Calculated properties

When a 2D sheet of BiSb3Se4Te2 (space group Cm) (1 layer) is calculated with r2SCAN+D3(BJ), the cleavage energy is 0.31 J/m².